crystal  symmetry  functional  remark  result
amorphous (Ta2O5)0.613(ZrO2)0.387  -  r²SCAN+rVV10  a learned potential made the glass  mass density ρ_m 7.044 g/cm³; Young's modulus E 90.410 GPa; average number of nearest neighbors per cation 5.770; mean bond length ⟨d⟩ 2.001 Å; ΔE_f -3.144 eV atom⁻¹
Ni3Si4O10(O2)2  P-1  r²SCAN+U  -  mass per unit volume 3.69 g/cm³
Ga2PdSrGe  Imm2, no. 44  r2SCAN  -  mass per unit volume 6.73 g/cm³
Sn3InMgCs3  Pnma, no. 62  r2SCAN  -  mass per unit volume 3.99 g/cm³; energy above the convex hull of competing phases 49 meV atom⁻¹; cohesion energy 2.30 eV atom⁻¹